First-principles data

orthorhombic YPtGa2 [Cmcm] by r²SCAN → n(Ga 4p) per atom summed over filled states 2.3, centre of gravity of the occupied Ga 4p states with respect to the Fermi energy -3.19 eV
rock-salt ScAs [Fm-3m] by r²SCAN+rVV10 → density 4.90 g/cm3, energy relative to competing phases -405 meV/atom, cohesive energy 5.25 eV per atom, Fermi-level density of states 0.11 per eV per atom [experiment: cohesive energy 945 kJ/mol (heats of formation)]
rhombohedral BaCaAu4Sn2 [R-3m] by r²SCAN → n(Sn 5p) per atom summed over filled states 3.2, centre of gravity of the occupied Sn 5p states with respect to the Fermi energy -2.95 eV
tetragonal Zr2FeNiSb2 [I-42d] by r²SCAN → root-mean-square displacement of Zr along one axis at 298 K 0.063 angstrom, root-mean-square displacement of Fe along one axis at 298 K 0.062 angstrom, root-mean-square displacement of Ni along one axis at 298 K 0.068 angstrom, root-mean-square displacement of Sb along one axis at 298 K 0.063 angstrom
SrCaMgSbAs [Cmc21] by r²SCAN+rVV10 → zz component of the Sr electric-field-gradient tensor in its principal axis system 4.00 ×10²¹ V/m², EFG asymmetry parameter η at the Sr site 0.74, absolute value of the nuclear quadrupole coupling constant of strontium 29.5 MHz, maximum strontium nuclear quadrupole resonance (NQR) frequency 4.69 MHz, zz component of the Ca electric-field-gradient tensor in its principal axis system 1.63 ×10²¹ V/m², EFG asymmetry parameter η at the Ca site 0.39
Sr3Al11 [Immm] by r²SCAN → shortest Al–Al distance 2.68 angstrom, shortest Sr–Al bond length 3.28 angstrom
TaRhCu2 [I-4m2] by r²SCAN → volume-normalised absorption cross-section of a small spherical particle in water over 400–700 nm 9.7 μm²/μm³, volume-normalised absorption cross-section of a small spherical particle in water over 700–1350 nm 4.0 μm²/μm³
ZnAl2Se4 [I-4], Se vacancy by r²SCAN with HSE06 band edges → spectral width of the emission at room temperature (e⁻ capture, initial q = +2) 0.54 eV
orthorhombic MgMn2O(PO4)2 [Pnma] by r²SCAN+U → effective density of states in the valence band at room temperature 2.5e+20 per cm³, ΔE to next VB (same spin) 0.00 eV, energy spacing ΔE between the α- and β-spin valence-band tops 1.14 eV
orthorhombic Cd4Se3S [Pmn2_1], antisite sulfur on the cadmium sublattice, under growth conditions most conducive to the defect, on the 2a site at (0, 0.83, 0.48) by r²SCAN+rVV10 with HSE06 band edges (remark: further charges may be stable) → defect formation energy at the valence band maximum (q = +2) 1.55 eV, defect formation energy at the valence band maximum (q = +1) 1.65 eV, defect formation energy at the valence band maximum (q = 0) 2.15 eV, defect formation energy at the valence band maximum (q = -1) 3.67 eV, defect formation energy at the valence band maximum (q = -2) 4.99 eV
NbSbO4 [Pna21], electrons by r²SCAN with spin–orbit coupling → maximum S²σ/τ at room temperature 13 ×10¹⁰ W/(m K² s), maximum S²σ/τ at 600 K 18 ×10¹⁰ W/(m K² s), maximum S²σ/τ at 900 K 20 ×10¹⁰ W/(m K² s)
monoclinic AsSeCl [C2/m], under 1 GPa by LDA → lowest zone-centre optic mode frequency (negative when imaginary) 71.68 1/cm
monoclinic MgZnCd2S3Se [Cm] by GGA-PBEsol → average ε∞ 5.924, static refractive index n(0) averaged over directions 2.434
KNpN2 [C2/m], at 300 K by r²SCAN → κL,a 14 W/(m K), lattice thermal conductivity along the b axis 9.2 W/(m K), κL along c 4.4 W/(m K)
GaSe/TeO2 bilayer by r²SCAN+rVV10 with HSE06 band edges → CBO (GaSe relative to TeO2) -0.386 eV
CuHfF2 [P-4] by r²SCAN (remark: the magnetic order is undecided) → max. atomic moment 0.07 μ_B, magnetisation μ0M 0.00 T, magnitude of the spin polarization at the Fermi level 1 %, energy by which FM order is favored over the best competing order 1 meV per magnetic atom
monoclinic Zn3TeS2 [Cc], nitrogen-on-sulfur substitution, on the 4a site, fractional coordinates 0.4, 0.26, 0.64 by HSE → ε(0/1-) − Ev 0.07 eV, Ec − ε(0/1-) 2.50 eV
CaGaSi [P63/mmc] by r²SCAN → D(EF) 0.32 per eV per atom
hexagonal Ti4SnC2Bi [P-6m2] by r²SCAN → reflectance at 450 nm 43 %, reflectance at 550 nm 49 %, reflectance at 633 nm 50 %, reflectance at 650 nm 50 %
trigonal CsNaOs2O8 [P-3m1] by HSE → calculated VBM–CBM gap 1.55 eV
anticotunnite Li2O, [001] axis strained uniaxially by +1.5% by PBEsol+D3(BJ) → calculated Eg^dir 5.547 eV
C12H8CuN8NiO4 [C2/c] by r²SCAN+rVV10 → C44 6.6 GPa, C55 12.4 GPa, C66 38.0 GPa, C15 -17.3 GPa, C25 -5.5 GPa, C35 -6.4 GPa
Cs2NaPmCl6 [Fm-3m] by r²SCAN+rVV10 → energy separation between the two highest valence bands 0.00 eV
rhombohedral BiScO3 [R3m] by r²SCAN → ωLO,max 671 1/cm